DFT results

We ran r²SCAN on intermetallic Ru₂Co₂Ni (space group P2/m) (-2% biaxial strain in the (001) plane) and found that its maximum first-shell Co–neighbour separation r_max is 2.641 angstrom and its out-of-plane strain normal to (001) is 1.215 %. When intermetallic Mn₂Fe₄CoNi₅ (space group Pmm2) is calculated with GGA-PBEsol, the maximum first-shell Co–neighbour separation r_max is 2.482 angstrom.